First-principles data

| Crystal | Symmetry | Case | Functional | Remark | Magnetic moment per atom [μ_B/atom] | measured |
|---|---|---|---|---|---|---|
| HfZrV2Se8 | P2/m | at 1 GPa | r²SCAN+D3(BJ) | - | 0.2 | - |
| blue gold (AuIn$_2$) | - | - | r²SCAN+rVV10 | - | 0.0 | - |
| LaMnNi4 | P-6m2 | - | DFT (r2SCAN) | - | 0.8 | - |
| Mn$_3$Os$_3$Ga$_2$ | P-4m2, No. 115 | - | DFT (r2SCAN) | the magnetic order is undecided | 0.0 | - |
| FeGaIrO$_6$ | P-31c, No. 163 | - | r²SCAN+U | - | 0.0 | - |
| KNa$_2$AgAu$_2$Se$_3$ | C2/m, No. 12 | - | r²SCANh | - | 0.0 | - |
| Hf$_2$ZnGe$_3$Se | P4/nmm, No. 129 | - | DFT (r2SCAN) | - | 0.0 | - |
| Ca$_2$Zr$_5$N$_8$ | C2/m, No. 12 | - | DFT (r2SCAN) | - | 0.0 | - |
| TiVS$_3$ | R-3, No. 148 | - | DFT (r2SCAN) | - | 0.0 | - |
| Fr$_2$BaZn$_3$F$_{12}$ | R-3m, No. 166 | - | DFT (r2SCAN) | - | 0.1 | - |
| Li2PtS3 | C2/m | - | r²SCANh | - | 0.0 | - |
| Na2TiAlTe4 | P-3m1 | 1 + 1 superlattice | vdW-DF2 | - | 0.1 | - |
| LiCu$_3$Ru$_2$O$_6$ | C2/m, No. 12 | - | DFT (r2SCAN) | - | 0.0 | - |
| A15 V3Sn | Pm-3n | - | DFT (PBEsol) | - | 0.0 | - |
| CoFeSe$_2$ | P-4m2, No. 115 | - | r²SCAN+rVV10 | - | 0.0 | - |
| Fe$_2$LaO | Imma, No. 74 | - | DFT (PBEsol) | - | 0.1 | - |
| zinc azide | P2$_1$/c, No. 14 | - | HSE06+D3 | - | 0.0 | - |
| U$_2$As | P2$_1$/m, No. 11 | - | DFT (r2SCAN) | - | 0.9 | - |
| CoIrNiPtCu$_6$ | P1, No. 1 | superlattice period 2 + 2 | hybrid DFT (HSE06) | - | 0.3 | - |
| Cs$_2$LiV$_3$F$_{12}$ | R-3, No. 148 | - | r²SCAN+U | - | 0.3 | - |
| Hf$_2$Mn$_3$Ir | R-3m, No. 166 | - | DFT (r2SCAN) | - | 0.0 | - |
| TaMoCo$_4$ | F-43m, No. 216 | in the unit cell of HfMoCo$_4$ | DFT-LDA | - | 0.0 | - |
| rubidium copper indium fluoride RbCuInF6 | P312 | - | DFT (PBEsol) | - | 0.1 | - |
| γ′-trinickel aluminide | Pm-3m, No. 221 | - | DFT (r2SCAN) | - | 0.2 | saturation moment per atom = 0.0575 μB (L12) |
| dimorphite (tetraarsenic trisulfide) | Pnma, No. 62 | - | DFT (r2SCAN) | - | 0.0 | - |
| lanthanum uranium sulfide La2US5 | Pnma | - | DFT (r2SCAN) | - | 0.2 | - |
| LSAO | P2$_1$2$_1$2$_1$, No. 19 | - | hybrid DFT (HSE06) | - | 0.0 | - |
| copper(II) molybdate | Cmcm, No. 63 | - | DFT (r2SCAN) | - | 0.0 | - |
| 1T-niobium ditelluride | - | - | r²SCAN+rVV10 | - | 0.0 | - |
| Y2SnSe4 | C2/m | - | r²SCAN+rVV10 | - | 0.0 | - |
| Nb5S8 | P312 | - | r²SCAN+rVV10 | - | 0.0 | - |
| ordered In$_{0.5}$Ga$_{0.5}$O | Ima2, No. 46 | - | DFT (r2SCAN) | - | 0.0 | - |